Computed values

A (010) slab of Rb2PdPtO4 [Amm2] (7.3-Å-thick slab) was studied in HSE06, where its WF equals 4.04 eV.

Within r2SCAN, Ti2VCu [P4/mmm] is found to have a C11 of 166 GPa, a C12 of 104 GPa, a C13 of 111 GPa, a C33 of 158 GPa, a C44 of 69.2 GPa and a C66 of 69.6 GPa.

TaPd6Cu5 [Cmmm] was studied in r2SCAN, where its nearest-neighbour bond length d(Pd–Cu) equals 2.62 angstrom and its nearest-neighbour bond length d(Ta–Pd) equals 2.65 angstrom.

Within r2SCAN with HSE06 band edges, V on Rh's site in Sr2RhTaO6 [I4/m] is found to have an emission linewidth at 300 K for hole capture by the 0 charge state of 0.52 eV.

the Ga2Te5(101) [I4/m]/AlP(110) [F-43m] heterojunction was studied in r2SCAN+rVV10 with HSE06 band edges, where its valence band offset of Ga2Te5 with respect to AlP equals 0.61 eV and its conduction band offset of Ga2Te5 with respect to AlP equals -0.16 eV.

Sr2PdSi [R3m] was studied in r2SCAN+rVV10, where its formation energy relative to the convex hull equals 48 meV/atom, its atomisation energy per atom equals 3.88 eV/atom and its volumetric mass density equals 3.93 g cm⁻³.

Sr3Ca3Ga4 [Amm2] was studied in r2SCAN, where its formation enthalpy equals -0.37 eV/atom.

Within r2SCAN+U, CaMo2O4 [Fd-3m] is found to have a magnetic moment of 0.00 Bohr magnetons per atom.

Si-Al-O-N glass (cation ratio Si:Al = 58:42, N/(N+O) = 0.33) was studied in HSE06 (remark: a learned potential made the glass), where its computed gap with tail states equals 4.661 eV.

A (011) slab of Sr3Al2Sn2 [Immm] (half a plane of Sr termination above Sr and Sn) was studied in r2SCAN, where its Δz of surface Sr (positive away from the slab center) equals -0.38 angstrom.

Within r2SCAN, Ti3TaN2 [Cmcm] is found to have a 3d-projected local density of states at the Fermi level per eV per titanium atom of 0.56, a 5d-projected local density of states at the Fermi level per eV per tantalum atom of 0.46 and a 2p-projected local density of states at the Fermi level per eV per nitrogen atom of 0.061.

KSe2I4 [P1] was studied in r2SCAN+rVV10, where its formation energy relative to the convex hull equals 52 meV/atom, its atomisation energy per atom equals 2.18 eV/atom, its volumetric mass density equals 4.16 g cm⁻³ and its energy of formation including the spin-orbit interaction equals -0.439 eV/atom.